Sc3Cu4Zn2 (C2/m)
functional: r²SCAN
avg. Bader charge (Sc): 1.52 e
avg. Bader charge (Cu): -0.89 e
avg. Bader charge (Zn): -0.50 e

monoclinic NiScY (No. 11)
functional: r²SCAN
avg. Bader charge (Y): 1.34 e
avg. Bader charge (Sc): 1.24 e
avg. Bader charge (Ni): -2.58 e